{"compound": "Ta(111) contact to SrMg2Bi2(0001)", "method": "r2SCAN+rVV10 with HSE06 band edges", "remark": "this method failed a lab check: a barrier's change between two metals on one substrate", "electron injection barrier [eV]": 0.0661}
{"compound": "interface between CoZn13 and SiGe(110)", "method": "r2SCAN with HSE06 band edges", "remark": "this method failed its lab check", "electron injection barrier [eV]": 0.78, "hole injection barrier [eV]": 0.25}